Within r2SCAN + spin-orbit coupling, p-type carriers in RbSnIO6 (P6322, hexagonal) (remark: The holes are so heavy that they may hop rather than move in bands, which the calculation assumes) is found to have a Seebeck coefficient at 600 K and a carrier concentration of 1e+18 cm⁻³ of 815 uV/K, a Seebeck coefficient at 600 K and a carrier concentration of 1e+19 cm⁻³ of 617 uV/K, a Seebeck coefficient at 600 K and a carrier concentration of 1e+20 cm⁻³ of 419 uV/K and a Seebeck coefficient at 600 K and a carrier concentration of 1e+21 cm⁻³ of 222 uV/K.

P-type carriers in C2H6BiN9OS (P-1, triclinic) was studied in r2SCAN + spin-orbit coupling, where its Seebeck coefficient at 600 K and a carrier concentration of 1e+18 cm⁻³ equals 708 uV/K, its Seebeck coefficient at 600 K and a carrier concentration of 1e+19 cm⁻³ equals 510 uV/K, its Seebeck coefficient at 600 K and a carrier concentration of 1e+20 cm⁻³ equals 311 uV/K and its Seebeck coefficient at 600 K and a carrier concentration of 1e+21 cm⁻³ equals 111 uV/K.

Within r2SCAN + spin-orbit coupling, p-type carriers in magnesium zirconium platinum antimonide MgZrPt2Sb2 (I-42d, tetragonal) (remark: The undoped crystal's own electrons and holes change the coefficient by 10 μV/K or more up to 10¹⁹ per cm³ at 600 K and up to 10¹⁹ at 900 K, and the second set's often at heavier doping and lower temperature too. Those values hang on the gap, and on giving electrons and holes the same relaxation time. HSE06 gives these bands a gap of 0.46 eV) is found to have a Seebeck coefficient at 600 K and a carrier concentration of 1e+18 cm⁻³ of 133 uV/K, a Seebeck coefficient at 600 K and a carrier concentration of 1e+19 cm⁻³ of 278 uV/K, a Seebeck coefficient at 600 K and a carrier concentration of 1e+20 cm⁻³ of 152 uV/K and a Seebeck coefficient at 600 K and a carrier concentration of 1e+21 cm⁻³ of 59 uV/K.

P-type carriers in Ba3Ge6O12N2 (P-3, trigonal) was studied in HSE06 + spin-orbit coupling, where its Seebeck coefficient at 600 K and a carrier concentration of 1e+18 cm⁻³ equals 774 uV/K, its Seebeck coefficient at 600 K and a carrier concentration of 1e+19 cm⁻³ equals 575 uV/K, its Seebeck coefficient at 600 K and a carrier concentration of 1e+20 cm⁻³ equals 377 uV/K and its Seebeck coefficient at 600 K and a carrier concentration of 1e+21 cm⁻³ equals 180 uV/K.

Holes in MoTe2 (P-6m2) was studied in HSE06 + spin-orbit coupling, where its Seebeck coefficient at 600 K and a carrier concentration of 1e+18 cm⁻³ equals 639 uV/K, its Seebeck coefficient at 600 K and a carrier concentration of 1e+19 cm⁻³ equals 441 uV/K, its Seebeck coefficient at 600 K and a carrier concentration of 1e+20 cm⁻³ equals 250 uV/K and its Seebeck coefficient at 600 K and a carrier concentration of 1e+21 cm⁻³ equals 95 uV/K.

Within r2SCAN + spin-orbit coupling, holes in FePSe (P21/c) (remark: The undoped crystal's own electrons and holes change the coefficient by 10 μV/K or more up to 10¹⁹ per cm³ at 900 K, and the second set's often at heavier doping and lower temperature too. Those values, of which some even have their sign reversed, hang on the gap, and on giving electrons and holes the same relaxation time. r2SCAN usually makes a gap too narrow) is found to have a Seebeck coefficient at 600 K and a carrier concentration of 1e+18 cm⁻³ of 843 uV/K, a Seebeck coefficient at 600 K and a carrier concentration of 1e+19 cm⁻³ of 646 uV/K, a Seebeck coefficient at 600 K and a carrier concentration of 1e+20 cm⁻³ of 447 uV/K and a Seebeck coefficient at 600 K and a carrier concentration of 1e+21 cm⁻³ of 249 uV/K.

P-type carriers in strontium calcium magnesium fluoride SrCaMgF6 (P-31c, trigonal) was studied in HSE06 + spin-orbit coupling (remark: The holes are so heavy that they may hop rather than move in bands, which the calculation assumes), where its Seebeck coefficient at 600 K and a carrier concentration of 1e+18 cm⁻³ equals 899 uV/K, its Seebeck coefficient at 600 K and a carrier concentration of 1e+19 cm⁻³ equals 700 uV/K, its Seebeck coefficient at 600 K and a carrier concentration of 1e+20 cm⁻³ equals 502 uV/K and its Seebeck coefficient at 600 K and a carrier concentration of 1e+21 cm⁻³ equals 303 uV/K.

Within r2SCAN + spin-orbit coupling, p-type carriers in strontium bismuth vanadium oxide Sr2BiVO6 (Cmc21, orthorhombic) is found to have a Seebeck coefficient at 600 K and a carrier concentration of 1e+18 cm⁻³ of 752 uV/K, a Seebeck coefficient at 600 K and a carrier concentration of 1e+19 cm⁻³ of 553 uV/K, a Seebeck coefficient at 600 K and a carrier concentration of 1e+20 cm⁻³ of 354 uV/K and a Seebeck coefficient at 600 K and a carrier concentration of 1e+21 cm⁻³ of 151 uV/K.

P-type carriers in BaSi(AsO4)2 (C2/m, monoclinic) was studied in r2SCAN + spin-orbit coupling, where its Seebeck coefficient at 600 K and a carrier concentration of 1e+18 cm⁻³ equals 765 uV/K, its Seebeck coefficient at 600 K and a carrier concentration of 1e+19 cm⁻³ equals 567 uV/K, its Seebeck coefficient at 600 K and a carrier concentration of 1e+20 cm⁻³ equals 368 uV/K and its Seebeck coefficient at 600 K and a carrier concentration of 1e+21 cm⁻³ equals 171 uV/K.

Within r2SCAN + spin-orbit coupling, electrons as charge carriers in shandite Co3InSnS2 (remark: The undoped crystal's own electrons and holes change the coefficient by 10 μV/K or more up to 10¹⁹ per cm³ at 300 K, up to 10²⁰ at 600 K and up to 10²¹ at 900 K, and the second set's often at heavier doping and lower temperature too. Those values, of which some even have their sign reversed, hang on the gap, and on giving electrons and holes the same relaxation time. r2SCAN usually makes a gap too narrow. HSE06 gives these bands a gap of 0.62 eV) is found to have a Seebeck coefficient at 600 K and a carrier concentration of 1e+18 cm⁻³ of 68 uV/K, a Seebeck coefficient at 600 K and a carrier concentration of 1e+19 cm⁻³ of 46 uV/K, a Seebeck coefficient at 600 K and a carrier concentration of 1e+20 cm⁻³ of -161 uV/K and a Seebeck coefficient at 600 K and a carrier concentration of 1e+21 cm⁻³ of -229 uV/K.

Within r2SCAN + spin-orbit coupling, p-type carriers in rubidium copper oxide RbCuO (I4/mmm, tetragonal) (remark: The undoped crystal's own electrons and holes change the coefficient by 10 μV/K or more up to 10¹⁸ per cm³ at 900 K, and the second set's often at heavier doping and lower temperature too. Those values hang on the gap, and on giving electrons and holes the same relaxation time. r2SCAN usually makes a gap too narrow; The holes are so heavy that they may hop rather than move in bands, which the calculation assumes) is found to have a Seebeck coefficient at 600 K and a carrier concentration of 1e+18 cm⁻³ of 762 uV/K, a Seebeck coefficient at 600 K and a carrier concentration of 1e+19 cm⁻³ of 564 uV/K, a Seebeck coefficient at 600 K and a carrier concentration of 1e+20 cm⁻³ of 365 uV/K and a Seebeck coefficient at 600 K and a carrier concentration of 1e+21 cm⁻³ of 156 uV/K.

Within r2SCAN + spin-orbit coupling, electrons as charge carriers in intermetallic PrCuPb (P63/mmc, hexagonal) (remark: The undoped crystal's own electrons and holes change the coefficient by 10 μV/K or more up to 10²¹ per cm³ at 300 K, up to 10²¹ at 600 K and up to 10²¹ at 900 K, and the second set's often at heavier doping and lower temperature too. Those values hang on the overlap, and on giving electrons and holes the same relaxation time. r2SCAN can close a real gap. In the DFT code and without spin-orbit coupling, HSE06 gives these bands no gap) is found to have a Seebeck coefficient at 600 K and a carrier concentration of 1e+18 cm⁻³ of -16 uV/K, a Seebeck coefficient at 600 K and a carrier concentration of 1e+19 cm⁻³ of -16 uV/K, a Seebeck coefficient at 600 K and a carrier concentration of 1e+20 cm⁻³ of -16 uV/K and a Seebeck coefficient at 600 K and a carrier concentration of 1e+21 cm⁻³ of -20 uV/K.

Electrons as charge carriers in cubic double perovskite Ba2CaMoO6 was studied in r2SCAN + spin-orbit coupling, where its Seebeck coefficient at 600 K and a carrier concentration of 1e+18 cm⁻³ equals -693 uV/K, its Seebeck coefficient at 600 K and a carrier concentration of 1e+19 cm⁻³ equals -494 uV/K, its Seebeck coefficient at 600 K and a carrier concentration of 1e+20 cm⁻³ equals -299 uV/K and its Seebeck coefficient at 600 K and a carrier concentration of 1e+21 cm⁻³ equals -126 uV/K.

Within r2SCAN + spin-orbit coupling, electrons as charge carriers in In4GeS3 (I4/mmm, tetragonal) (remark: The undoped crystal's own electrons and holes change the coefficient by 10 μV/K or more up to 10²¹ per cm³ at 300 K, up to 10²¹ at 600 K and up to 10²¹ at 900 K, and the second set's often at heavier doping and lower temperature too. Those values hang on the overlap, and on giving electrons and holes the same relaxation time. r2SCAN can close a real gap. HSE06 gives these bands no gap) is found to have a Seebeck coefficient at 600 K and a carrier concentration of 1e+18 cm⁻³ of -5 uV/K, a Seebeck coefficient at 600 K and a carrier concentration of 1e+19 cm⁻³ of -5 uV/K, a Seebeck coefficient at 600 K and a carrier concentration of 1e+20 cm⁻³ of -5 uV/K and a Seebeck coefficient at 600 K and a carrier concentration of 1e+21 cm⁻³ of -3 uV/K.

Electrons as charge carriers in Mo2TeSe2S (P3m1, trigonal) was studied in HSE06 + spin-orbit coupling, where its Seebeck coefficient at 600 K and a carrier concentration of 1e+18 cm⁻³ equals 16 uV/K, its Seebeck coefficient at 600 K and a carrier concentration of 1e+19 cm⁻³ equals 15 uV/K and its Seebeck coefficient at 600 K and a carrier concentration of 1e+21 cm⁻³ equals -10 uV/K.

Electrons as charge carriers in tetragonal Ru2Si3 was studied in HSE06 + spin-orbit coupling, where its Seebeck coefficient at 600 K and a carrier concentration of 1e+18 cm⁻³ equals -649 uV/K, its Seebeck coefficient at 600 K and a carrier concentration of 1e+19 cm⁻³ equals -452 uV/K, its Seebeck coefficient at 600 K and a carrier concentration of 1e+20 cm⁻³ equals -261 uV/K and its Seebeck coefficient at 600 K and a carrier concentration of 1e+21 cm⁻³ equals -106 uV/K.